HSE06+SOC run on stannite Cu2CdSiTe4, p-type transport finished: Seebeck coefficient (1e+18 cm⁻³ doping, 600 K) = 534 μV K⁻¹, Seebeck coefficient (1e+19 cm⁻³ doping, 600 K) = 338 μV K⁻¹, Seebeck coefficient (1e+20 cm⁻³ doping, 600 K) = 162 μV K⁻¹, Seebeck coefficient (1e+21 cm⁻³ doping, 600 K) = 62 μV K⁻¹
r²SCAN+rVV10 run on Er(0001)/cubic TaN(100) interface finished: work of separation W_sep = 3.13 J/m2, smallest cross-interface atomic separation = 2.25 angstrom, contact potential difference V_CPD = 0.405 eV
r2SCAN meta-GGA run on orthorhombic Sr3Ga2Ge2 (#71) finished: C11 = 114 GPa, C12 = 16.1 GPa, C13 = 20.1 GPa, C22 = 84.7 GPa, C23 = 22.4 GPa, C33 = 92.7 GPa
HISS run on tetragonal MgZrN2(110) surface (#141), slab thickness = 11.0 Å finished: calculated bandgap energy = 2.43 eV
r²SCAN+rVV10 run on monoclinic C4H4CaO6 (#15) finished: principal EFG component Vzz at the Ca site = 1.47 ×10²¹ V/m², EFG asymmetry parameter η at the Ca site = 0.98, magnitude of the Ca quadrupole coupling constant = 1.45 MHz, highest-frequency Ca NQR line = 0.278 MHz
r²SCAN+U run on monoclinic FePO4·2H2O finished: bulk-to-shear modulus ratio = 1.85, longitudinal wave speed cL = 6.49 km s⁻¹, transverse acoustic velocity = 3.64 km s⁻¹, mean sound velocity vm = 4.05 km s⁻¹, θ_Debye = 570 K, minimum lattice thermal conductivity = 1.7 W/(m K)
HSE06 with r²SCAN's spin-orbit shift run on bilayer with Mg(OH)2 on top of WSSe finished: calculated band gap Eg of WSSe = 1.90 eV, calculated band gap Eg of Mg(OH)2 = 4.69 eV
r²SCAN+rVV10 run on tetragonal Ba2PdPt3Bi4 (#115) finished: calculated Eg^SOC = 0.00 eV
DD-RSH-CAM run on anatase TiO2 (I41/amd), Br on O's site (remark: further charges may be stable) finished: charge-state transition level (+/0) referenced to the VBM = 4.10 eV
SevenNet-0 (machine-learned potential) run on hexagonal Zr4InB2S (#187) (remark: without LO-TO splitting) finished: ω_max(Γ) = 438 cm^-1
HSE06 hybrid DFT run on BaNiS2 (P4/nmm) finished: calculated direct band gap = 0.80 eV
r²SCAN+rVV10 run on rhombohedral La2FeSi (#160) finished: worst-axis ρ0λ = 105 ×10⁻¹⁶ Ω m²
PET-MAD-S 1.6 (machine-learned potential) run on tetragonal KGaF4 (#123) finished: frequency of the lowest Γ-point optical mode (negative values denote imaginary frequencies) = 52.45 cm^-1
r²SCAN with HSE06 band edges run on rhombohedral LaGaO3 (R-3c), La vacancy (remark: further charges may be stable) finished: zero-phonon line (ZPL) for electron capture at q = -2 = 4.12 eV, E_rel (e⁻ capture at q = -2) = 1.11 eV, mean phonon energy of the q → q − 1 electron-capture transition with q = -2 = 51 meV, lower bound to the Huang-Rhys S factor for electron capture at a centre in charge state -2 = 21.6, classical nonradiative multiphonon (NMP) barrier for electron capture in charge state -2 = 2.05 eV, vertical emission energy for radiative electron capture by the -2 state = 3.01 eV
r2SCAN meta-GGA run on Pd3Ga (I4/mcm) finished: Fermi-level density of states = 0.50 per eV per atom
r²SCAN+rVV10 run on orthorhombic Tl3I2Br (#71) finished: mh* (∥ b) = 0.35 mₑ, hole mass parallel to the c-axis = 0.45 mₑ, a-axis hole mass mh,a = 0.46 mₑ